First-principles data

Br3H4In2N (P-42m); DFT-r2SCAN; net magnetic moment 0.00 μB/atom
nadorite (ClO2PbSb); DFT-HSE06; net magnetic moment 0.00 μB/atom
Br3Cl3Ge2Pb (P31m); rev-vdW-DF2; net magnetic moment 0.00 μB/atom
ClHg (I4/mmm); r2SCAN+D4; net magnetic moment 0.00 μB/atom
HfSiTe4 (Cmc21); r2SCAN+rVV10; net magnetic moment 0.00 μB/atom
I4PdPt (R32); HSE06+D3; net magnetic moment 0.00 μB/atom
BaCuAu (P63/mmc); DFT-r2SCAN; net magnetic moment 0.00 μB/atom
Al4C4Mg (R-3m); DFT-HSE06; net magnetic moment 0.00 μB/atom